First-principles data

We ran r²SCAN on β-TiCu4 (remark: metallic, and in good metals electrons carry most of the heat) and found that its Pugh's ratio B/G is 2.80, its v_l is 5.39 km s⁻¹, its sound velocity v_T (shear mode) is 2.65 km s⁻¹, its mean sound velocity v_m is 2.98 km s⁻¹, its characteristic Debye temperature Θ is 384 K and its minimum lattice contribution to the thermal conductivity is 1.1 W m⁻¹ K⁻¹.
We ran r²SCAN on Sr(PF6)F (space group P-1) and found that its Pugh's ratio B/G is 2.52, its v_l is 3.83 km s⁻¹, its sound velocity v_T (shear mode) is 1.95 km s⁻¹, its mean sound velocity v_m is 2.19 km s⁻¹, its characteristic Debye temperature Θ is 276 K and its minimum lattice contribution to the thermal conductivity is 0.78 W m⁻¹ K⁻¹.
We ran r²SCAN on tetragonal TiNi2In5 (space group I4/mmm, tetragonal) (remark: metallic, and in good metals electrons carry most of the heat) and found that its Pugh's ratio B/G is 2.13, its v_l is 4.26 km s⁻¹, its sound velocity v_T (shear mode) is 2.29 km s⁻¹, its mean sound velocity v_m is 2.56 km s⁻¹, its characteristic Debye temperature Θ is 290 K and its minimum lattice contribution to the thermal conductivity is 0.71 W m⁻¹ K⁻¹.
When YNiIr2Si2 (space group Imma) is calculated with r²SCAN (remark: metallic, and in good metals electrons carry most of the heat), the Pugh's ratio B/G is 1.94, the v_l is 5.60 km s⁻¹, the sound velocity v_T (shear mode) is 3.09 km s⁻¹, the mean sound velocity v_m is 3.45 km s⁻¹, the characteristic Debye temperature Θ is 415 K and the minimum lattice contribution to the thermal conductivity is 1.1 W m⁻¹ K⁻¹.
When ErNiBC (space group P4/nmm) is calculated with r²SCAN (remark: metallic, and in good metals electrons carry most of the heat), the Pugh's ratio B/G is 1.78, the v_l is 5.92 km s⁻¹, the sound velocity v_T (shear mode) is 3.35 km s⁻¹, the mean sound velocity v_m is 3.73 km s⁻¹, the characteristic Debye temperature Θ is 489 K and the minimum lattice contribution to the thermal conductivity is 1.4 W m⁻¹ K⁻¹.
When weberite-type Ho3TaO7 is calculated with r²SCAN, the Pugh's ratio B/G is 1.72, the v_l is 5.53 km s⁻¹, the sound velocity v_T (shear mode) is 3.17 km s⁻¹, the mean sound velocity v_m is 3.52 km s⁻¹, the characteristic Debye temperature Θ is 445 K and the minimum lattice contribution to the thermal conductivity is 1.2 W m⁻¹ K⁻¹.
We ran r²SCAN on orthorhombic Nd3SbO7 (space group Cmcm, orthorhombic) and found that its Pugh's ratio B/G is 1.89, its v_l is 6.25 km s⁻¹, its sound velocity v_T (shear mode) is 3.48 km s⁻¹, its mean sound velocity v_m is 3.88 km s⁻¹, its characteristic Debye temperature Θ is 472 K and its minimum lattice contribution to the thermal conductivity is 1.2 W m⁻¹ K⁻¹.
We ran r²SCAN on orthorhombic Sr2PtAgIn4 (space group Amm2, orthorhombic) (remark: metallic, and in good metals electrons carry most of the heat) and found that its Pugh's ratio B/G is 1.98, its v_l is 3.32 km s⁻¹, its sound velocity v_T (shear mode) is 1.82 km s⁻¹, its mean sound velocity v_m is 2.03 km s⁻¹, its characteristic Debye temperature Θ is 206 K and its minimum lattice contribution to the thermal conductivity is 0.45 W m⁻¹ K⁻¹.
We ran r²SCAN on orthorhombic Zr2Mn5B4 (space group Fmmm, orthorhombic) (remark: metallic, and in good metals electrons carry most of the heat) and found that its Pugh's ratio B/G is 1.61, its v_l is 6.74 km s⁻¹, its sound velocity v_T (shear mode) is 3.93 km s⁻¹, its mean sound velocity v_m is 4.36 km s⁻¹, its characteristic Debye temperature Θ is 575 K and its minimum lattice contribution to the thermal conductivity is 1.6 W m⁻¹ K⁻¹.
We ran r²SCAN on hexagonal Sc4GaN2S (space group P-6m2, hexagonal) (remark: metallic, and in good metals electrons carry most of the heat) and found that its Pugh's ratio B/G is 1.41, its v_l is 7.71 km s⁻¹, its sound velocity v_T (shear mode) is 4.65 km s⁻¹, its mean sound velocity v_m is 5.14 km s⁻¹, its characteristic Debye temperature Θ is 620 K and its minimum lattice contribution to the thermal conductivity is 1.5 W m⁻¹ K⁻¹.
We ran r²SCAN on orthorhombic La2Ru2Ir3B4 (space group Fmmm, orthorhombic) (remark: metallic, and in good metals electrons carry most of the heat) and found that its Pugh's ratio B/G is 2.03, its v_l is 5.44 km s⁻¹, its sound velocity v_T (shear mode) is 2.96 km s⁻¹, its mean sound velocity v_m is 3.31 km s⁻¹, its characteristic Debye temperature Θ is 404 K and its minimum lattice contribution to the thermal conductivity is 1.1 W m⁻¹ K⁻¹.
When orthorhombic Ba2Sc2O5 (space group Pnma, orthorhombic) is calculated with r²SCAN, the Pugh's ratio B/G is 2.11, the v_l is 5.91 km s⁻¹, the sound velocity v_T (shear mode) is 3.18 km s⁻¹, the mean sound velocity v_m is 3.55 km s⁻¹, the characteristic Debye temperature Θ is 417 K and the minimum lattice contribution to the thermal conductivity is 1.1 W m⁻¹ K⁻¹.